r²SCAN predicts that Pb2GaTaO6 (R3, #146) has a net magnetic moment μ of 0.00 Bohr magnetons per atom.